Compound  Case  Functional  Remark  Result
amorphous La2O3  interstitial Mg, mean over sites  HSE  this method failed its lab check; a learned potential made the glass  effective electron–electron correlation energy U (charge state +1) 0.03 eV
a-Y₄₀O₆₀  carbon interstitial defect (Cᵢ), mean over sites  HSE  this method failed its lab check; a learned potential made the glass  effective electron–electron correlation energy U (charge state +3) -1.57 eV; effective electron–electron correlation energy U (charge state +2) 1.87 eV; effective electron–electron correlation energy U (charge state +1) -0.21 eV; effective electron–electron correlation energy U (charge state 0) -0.19 eV; effective electron–electron correlation energy U (charge state -1) 0.31 eV; effective electron–electron correlation energy U (charge state -2) 0.69 eV
a-Ge₃₃.₃₃O₆₆.₆₇  cobalt replacing germanium (Co_Ge), mean over sites  HSE  this method failed its lab check; a learned potential made the glass  effective electron–electron correlation energy U (charge state -1) 2.16 eV
amorphous Ga2O3  W on Ga's site, mean over sites  HSE  this method failed its lab check; a learned potential made the glass  effective electron–electron correlation energy U (charge state +2) 0.68 eV; effective electron–electron correlation energy U (charge state +1) 0.55 eV; effective electron–electron correlation energy U (charge state 0) 0.52 eV
a-Hf₁₂.₅Al₂₅O₆₂.₅  niobium replacing hafnium (Nb_Hf), mean over sites  HSE  this method failed its lab check; a learned potential made the glass  effective electron–electron correlation energy U (charge state 0) 1.00 eV
a-Al₄₀O₆₀  osmium replacing aluminum (Os_Al), mean over sites  HSE  this method failed its lab check; a learned potential made the glass  effective electron–electron correlation energy U (charge state +2) 1.32 eV; effective electron–electron correlation energy U (charge state +1) 1.23 eV; effective electron–electron correlation energy U (charge state 0) 0.93 eV
a-Si₃₆.₃₆O₄₅.₄₅N₁₈.₁₈  nitrogen vacancy (V_N), mean over sites  HSE  this method failed its lab check in oxides; a learned potential made the glass; HSE06 spreads holes too much in silica  effective electron–electron correlation energy U (charge state 0) 0.25 eV
amorphous HfO2  interstitial H, mean over sites  HSE  this method failed its lab check; a learned potential made the glass; only 4 of 11 sites gave a value  effective electron–electron correlation energy U (charge state 0) -2.76 eV